When ScSrNaF$_{6}$ (P$\bar{3}$1c, no. 163) is calculated with r2SCAN, the energy above hull is 33 meV/atom, the cohesive energy is 5.32 eV/atom and the density is 3.22 g/cm³. When PbZr3O4F6 (Fm-3m) is calculated with r2SCAN, the energy above hull is 0.0 meV/atom, the cohesive energy is 6.26 eV/atom, the density is 6.67 g/cm³ and the formation energy with spin-orbit coupling is -3.626 eV/atom. We ran r2SCAN on PbCdO3 (Pnma) and found that its energy above hull is 26 meV/atom, its cohesive energy is 3.58 eV/atom, its density is 9.13 g/cm³ and its formation energy with spin-orbit coupling is -1.045 eV/atom. We ran r²SCAN+rVV10 on AgO$_{2}$F (P2$_{1}$, no. 4) and found that its energy above hull is 78 meV/atom, its cohesive energy is 2.98 eV/atom and its density is 4.91 g/cm³. When Rh$_{2}$O$_{3}$(II) is calculated with r2SCAN, the energy above hull is 0.0 meV/atom, the cohesive energy is 4.77 eV/atom and the density is 8.31 g/cm³. When Rh2O3 (Pbcn) is measured, the density is 8.36 g/cm³ (II, orthorhombic Pbna, 298 K, X-ray density). We ran r²SCAN+rVV10 on C$_{18}$H$_{12}$ClN$_{5}$ (P$\bar{1}$, no. 2) and found that its energy above hull is 285 meV/atom, its cohesive energy is 5.28 eV/atom and its density is 1.49 g/cm³. When MgCl2·12H2O (P21/c) is calculated with r²SCAN+rVV10, the energy above hull is 5 meV/atom, the cohesive energy is 3.61 eV/atom and the density is 1.30 g/cm³. Experimentally, it has a density of 1240 kg/m³ (monoclinic). When BeO (Pm-3n) is calculated with r2SCAN, the energy above hull is 114 meV/atom, the cohesive energy is 6.18 eV/atom and the density is 2.49 g/cm³. As measured, BeO (P63mc) has a cohesive energy of 6.131 eV per atom (298 K, enthalpy of atomisation at 298.15 K) and a density of 3 g/cm³ (fiber). We ran r²SCAN+U+rVV10 on TcCu$_{2}$KCl$_{8}$ (P$\bar{1}$, no. 2) and found that its energy above hull is 49 meV/atom and its density is 3.10 g/cm³. When KSeH (R3m) is calculated with r²SCAN+rVV10, the energy above hull is 0.0 meV/atom, the cohesive energy is 2.81 eV/atom and the density is 2.65 g/cm³. When AgHgI2 (P-1) is calculated with r²SCAN+rVV10, the energy above hull is 6 meV/atom, the cohesive energy is 1.98 eV/atom, the density is 6.91 g/cm³ and the formation energy with spin-orbit coupling is -0.267 eV/atom. We ran r²SCAN+U on Mn$_{5}$Ba$_{6}$O$_{16}$ (Cmce, no. 64) and found that its energy above hull is 0.0 meV/atom and its density is 5.96 g/cm³. We ran r²SCAN+rVV10 on Mo$_{2}$CrSe$_{2}$S$_{4}$ (R3m, no. 160) and found that its energy above hull is 62 meV/atom, its cohesive energy is 4.55 eV/atom and its density is 5.24 g/cm³. We ran r²SCAN+U on MnSrRbO$_{4}$ (P2$_{1}$2$_{1}$2$_{1}$, no. 19) and found that its energy above hull is 0.0 meV/atom and its density is 4.41 g/cm³. We ran r²SCAN+rVV10 on C11H11N3O2S (P-1) and found that its energy above hull is 236 meV/atom, its cohesive energy is 4.91 eV/atom and its density is 1.54 g/cm³. When CsMgN$_{2}$H$_{3}$ (Pnma, no. 62) is calculated with r2SCAN, the energy above hull is 0.0 meV/atom, the cohesive energy is 3.28 eV/atom and the density is 3.21 g/cm³. We ran r2SCAN on RhLa$_{3}$O$_{6}$ (R$\bar{3}$, no. 148) and found that its energy above hull is 61 meV/atom, its cohesive energy is 6.40 eV/atom and its density is 6.60 g/cm³. When MgNiCo5O12 (P1) is calculated with r²SCAN+U+rVV10, the energy above hull is 139 meV/atom and the density is 5.11 g/cm³. When HgNa$_{2}$K$_{2}$Sb$_{2}$ (R$\bar{3}$m, no. 166) is calculated with r²SCAN+rVV10, the energy above hull is 66 meV/atom, the cohesive energy is 1.95 eV/atom, the density is 3.46 g/cm³ and the formation energy with spin-orbit coupling is -0.473 eV/atom. We ran r2SCAN on Y$_{7}$O$_{6}$F$_{9}$ (C2, no. 5) and found that its energy above hull is 13 meV/atom, its cohesive energy is 6.70 eV/atom and its density is 5.10 g/cm³. We ran r²SCAN+rVV10 on TiCr$_{2}$O$_{8}$ (C2/c, no. 15) and found that its energy above hull is 92 meV/atom, its cohesive energy is 5.27 eV/atom and its density is 3.08 g/cm³. We ran r2SCAN on Cu$_{3}$La$_{8}$O$_{16}$ (P1, no. 1) and found that its energy above hull is 45 meV/atom, its cohesive energy is 6.19 eV/atom and its density is 7.03 g/cm³. When C$_{30}$H$_{24}$Mo$_{4}$N$_{6}$Ni$_{2}$O$_{14}$ (P$\bar{1}$, no. 2) is calculated with r²SCAN+rVV10, the energy above hull is 188 meV/atom, the cohesive energy is 5.35 eV/atom and the density is 2.39 g/cm³. We ran r2SCAN on ZrMn$_{2}$S$_{4}$ (P4$_{1}$22, no. 91) and found that its energy above hull is 21 meV/atom, its cohesive energy is 4.81 eV/atom and its density is 3.73 g/cm³. We ran r²SCAN+rVV10 on C$_{12}$H$_{14}$N$_{2}$O$_{3}$ (P$\bar{1}$, no. 2) and found that its energy above hull is 289 meV/atom, its cohesive energy is 4.76 eV/atom and its density is 1.49 g/cm³. We ran r²SCAN+U on LiMnSO$_{4}$F (P$\bar{1}$, no. 2) and found that its energy above hull is 9 meV/atom and its density is 3.09 g/cm³. We ran r²SCAN+U on Ca3Co2O7 (Cmc21) and found that its energy above hull is 83 meV/atom and its density is 4.46 g/cm³. We ran r2SCAN on HoHO (F$\bar{4}$3m, no. 216) (remark: 4f levels left out) and found that its energy above hull is 0.0 meV/atom and its density is 8.44 g/cm³. When BePbSiO$_{4}$ (Cm, no. 8) is calculated with r2SCAN, the energy above hull is 15 meV/atom, the cohesive energy is 5.77 eV/atom, the density is 5.75 g/cm³ and the formation energy with spin-orbit coupling is -2.492 eV/atom. We ran r2SCAN on PdSO$_{4}$ (C2/c, no. 15) and found that its energy above hull is 9 meV/atom, its cohesive energy is 4.13 eV/atom and its density is 3.94 g/cm³. When YbO$_{3}$H$_{3}$ (R$\bar{3}$, no. 148) is calculated with r2SCAN, the energy above hull is 0.0 meV/atom, the cohesive energy is 4.44 eV/atom, the density is 5.40 g/cm³ and the formation energy with spin-orbit coupling is -1.948 eV/atom. In experiments on YbO3H3 (phase not stated), the density is 6.33 g/cm³ (single crystal, pycnometer). We ran r²SCAN+rVV10 on ordered ZnTe$_{0.75}$Se$_{0.25}$ (P$\bar{4}$3m, no. 215) and found that its energy above hull is 18 meV/atom, its cohesive energy is 2.71 eV/atom, its density is 5.63 g/cm³ and its formation energy with spin-orbit coupling is -0.583 eV/atom.